{"formula": "MoHfAs", "sg": "No. 189", "xc": "DFT (r2SCAN)", "remark": "metallic, and in good metals electrons carry most of the heat", "electron thermal conductivity ke at 300 K (WF law) [W/m·K]": 11, "bulk modulus divided by modulus of rigidity": 1.84, "longitudinal sound velocity vL [km/s]": 5.42, "speed of sound (transverse waves) [km/s]": 3.04, "mean acoustic wave velocity [km/s]": 3.38, "Debye temperature θD [K]": 394, "κL,min [W/m·K]": 0.98}